When MgF₂ (magnesium fluoride) (P3̄1m) is calculated with r2SCAN, the volume of the unit cell is 95.94 Å³ and the number of formula units Z is 3.

We ran r2SCAN on Na₃SeO₄F (P4̄3m) and found that its volume of the unit cell (9 atoms) is 124.8 Å³.

When TaCsF₃ (Pm3̄m) is calculated with r2SCAN+D3(BJ), the volume of the unit cell (5 atoms) is 81.74 Å³.

When BiLiO₂ (Fdd2) is calculated with optB86b-vdW, the volume of the unit cell is 434.6 Å³ and the number of formula units Z is 8.